First-principles data

Within DFT (LDA), TaRuO4 (P21/c) (remark: doubtful) is found to have a unit cell volume (Z = 2) of 117.6 Å³.

Within r2SCAN+rVV10, MgSnP2 (I-42d) is found to have a unit cell volume (16 atoms) of 396.8 Å³ and a volume per atom of 24.80 Å³.

Within DFT-PBEsol, tetragonal AgPd2V (P4/mmm) is found to have a unit cell volume (Z = 1) of 58.41 Å³ and a volume per atom of 14.60 Å³.

Within DFT (r2SCAN), cubic Ir (Pm-3n) is found to have a unit cell volume (8 atoms) of 118.2 Å³ and a volume per atom of 14.78 Å³.

Zn3SSe2 (Cmc21) was studied in DFT-PBEsol, where its unit cell volume equals 510.1 Å³, its number of atoms in the cell equals 24 and its volume per atom equals 21.25 Å³.

Within r2SCAN+rVV10, rhombohedral Cd2Hg13 (R-3m) is found to have a unit cell volume (hexagonal axes) of 1131 Å³ and a number of atoms in the cell of 45.

Within EAM (force field), hexagonal AgPt (P63/mmc) is found to have a unit cell volume (Z = 2) of 61.47 Å³.

Within PET-OMAD-S (machine-learned potential), rhombohedral KCsClI (R3m) is found to have a unit cell volume (hexagonal axes) of 499.0 Å³ and a number of formula units Z of 3.

rhombohedral IrCa3O6 (R-3) was studied in DFT-PBEsol, where its unit cell volume (hexagonal axes) equals 814.6 Å³ and its number of atoms in the cell equals 60.

Within DFT (r2SCAN), tetragonal PbNbHf2 (P42/mmc) is found to have a unit cell volume (8 atoms) of 168.6 Å³ and a volume per atom of 21.08 Å³.

Within DFT (r2SCAN), trigonal CdZnNaKSbAs (P3m1) is found to have a unit cell volume of 165.1 Å³, a number of formula units Z of 1 and a volume per atom of 27.52 Å³.

Within r2SCAN+D4, monoclinic NOF3 (Cc) is found to have a unit cell volume (20 atoms) of 262.2 Å³.

Within PET-MAD-S 1.6 (machine-learned potential), orthorhombic ZnTa2 (Fmmm) is found to have a unit cell volume of 199.9 Å³ and a number of atoms in the cell of 12.

orthorhombic Ta2BaO6 (Pbam) was studied in DFT (r2SCAN), where its unit cell volume equals 249.5 Å³ and its number of atoms in the cell equals 18.

cubic TiCa6O8 (Fm-3m) was studied in DFT-PBE, where its unit cell volume (60 atoms) equals 852.7 Å³ and its volume per atom equals 14.21 Å³.

tetragonal Mo3Bi2O12 (P-4) was studied in r2SCAN+rVV10, where its unit cell volume (17 atoms) equals 240.9 Å³ and its volume per atom equals 14.17 Å³.